Simulation summary

We ran r2SCAN on O'3-sodium nickel oxide and found that its cell volume (Z = 2) is 78.00 Å³.

When SnMn2HgCl8 [P2/m, #10] is calculated with r²SCAN+U+rVV10, the cell volume (Z = 1) is 297.7 Å³.

We ran PET-OMat-S (machine-learned potential) on SnCuMg [F-43m, #216] and found that its conventional cell volume is 242.2 Å³ and its number of formula units Z is 4.

When AlSbSe3 [Cmc21] is calculated with r²SCAN+rVV10, the unit-cell volume (Z = 4) is 551.4 Å³ and the volume per atom is 27.57 Å³.

We ran HSE06+D3 on orthorhombic antimony triselenide and found that its conventional cell volume (Z = 4) is 551.9 Å³ and its volume per atom is 27.59 Å³.

We ran MS1 on GeSi2 [P3m1, #156] and found that its unit-cell volume is 125.4 Å³ and its number of atoms in the cell is 6.

When Pb3CdS2Se2 [Pmm2, #25] is calculated with r2SCAN, the unit-cell volume (8 atoms) is 211.5 Å³.

When GaNiTa [P-6m2, #187] is calculated with PBEsol, the volume of the unit cell (Z = 1) is 41.82 Å³ and the volume per atom is 13.94 Å³.

We ran SevenNet-l3i5 (machine-learned potential) on Co4NbTi [F-43m, #216] and found that its volume of the conventional unit cell (24 atoms) is 300.1 Å³.

When Al2RaBr6 [R3, #146] is calculated with HSE06+D3(BJ), the conventional cell volume (hexagonal axes) is 950.8 Å³ and the number of atoms in the cell is 27.

When K2TlAsF6 [R3] is calculated with SevenNet-l3i5 (machine-learned potential), the volume of the conventional unit cell (hexagonal axes) is 593.0 Å³ and the number of atoms in the cell is 30.

When Au4ThBa [P6/mmm, #191] is calculated with r²SCAN+rVV10, the volume of the unit cell is 153.4 Å³ and the number of formula units Z is 1.

When NaK3S2 [P-4m2] is calculated with r2SCAN, the conventional cell volume is 188.1 Å³ and the number of formula units Z is 1.

We ran r2SCAN on TaNaN2 [R-3m, #166] and found that its unit cell volume (hexagonal axes, Z = 3) is 142.4 Å³.

When alpha-PbO2-type germania [Pbcn, #60] is calculated with r2SCAN, the unit cell volume is 110.0 Å³ and the number of atoms in the cell is 12.

When InAg5F8 [I-4, #82] is calculated with HISS, the volume of the conventional unit cell is 379.6 Å³ and the number of formula units Z is 2.

We ran PBEsol on Sm2O2Se [P-3m1, #164] and found that its volume of the unit cell (5 atoms) is 89.31 Å³ and its volume per atom is 17.86 Å³.

We ran PET-OMat-S+D3(BJ) (machine-learned potential) on SeO4 [C2/c, #15] (remark: not the ground state) and found that its volume of the unit cell is 320.8 Å³ and its number of formula units Z is 4.

We ran r2SCAN on Mo2O5 [I41/amd] and found that its unit cell volume is 359.8 Å³ and its number of formula units Z is 4.

We ran rVV10 on XeF3 [P21/c, #14] and found that its volume of the unit cell (Z = 4) is 291.5 Å³ and its volume per atom is 18.22 Å³.

When alpha-titanium monoxide is calculated with SevenNet-0 (machine-learned potential), the volume of the conventional unit cell is 216.0 Å³, the number of atoms in the cell is 20 and the volume per atom is 10.80 Å³.

When Al2Ag5 [R-3m, #166] is calculated with PBEsol, the conventional cell volume (hexagonal axes) is 343.4 Å³, the number of formula units Z is 3 and the volume per atom is 16.35 Å³.

We ran PET-OMATPES (a learned potential that was trained on r²SCAN), at its own relaxed structure and not DFT's on pyrite-type manganese disulfide and found that its unit-cell volume (12 atoms) is 228.5 Å³.

When HfLiZn [P-6m2] is calculated with LDA, the unit cell volume (3 atoms) is 46.78 Å³.

When LiF5 [I41/amd, #141] is calculated with PET-MAD-S 1.6 (machine-learned potential), the unit-cell volume (24 atoms) is 284.2 Å³ and the volume per atom is 11.84 Å³.

We ran PBEsol+U on Mg3Cu2O5 [I4/mmm] and found that its cell volume V (Z = 2) is 183.0 Å³.

When CdY2La [P4/mmm, #123] is calculated with rev-vdW-DF2, the cell volume is 121.1 Å³, the number of atoms in the cell is 4 and the volume per atom is 30.29 Å³.

We ran r²SCAN+rVV10 on SnLuNaO4 [Pnma, #62] and found that its unit cell volume is 357.3 Å³ and its number of formula units Z is 4.

When HgGeO3 [R-3c] is calculated with revPBE, the conventional cell volume (hexagonal axes, Z = 6) is 342.2 Å³ and the volume per atom is 11.41 Å³.

When Ge5SSeTe3 [Cm, #8] is calculated with SevenNet-l3i5 (machine-learned potential), the cell volume V is 523.0 Å³ and the number of formula units Z is 2.

When lead dioxide (PbO2) [Pnnm, #58] is calculated with PBEsol, the cell volume is 85.11 Å³, the number of atoms in the cell is 6 and the volume per atom is 14.18 Å³.

When V3Nb3C2N4 [P3m1, #156] is calculated with MACE-MPA-0 (machine-learned potential), the cell volume V is 119.5 Å³ and the number of atoms in the cell is 12.